Within strained cells' stresses (r²SCAN), ZrNF [#14] is found to have a longitudinal modulus, as AMSET was given it of 249 GPa.
Within strained cells' stresses (r²SCAN), Mg(OH)F [#62] is found to have a longitudinal modulus, as AMSET was given it of 142 GPa.
Within strained cells' stresses (r²SCAN+rVV10), Sr5As2P6 [C2/m] (temperature: 600, bands: hse06, carriers: holes, doping: 19) is found to have a longitudinal modulus, as AMSET was given it of 95 GPa.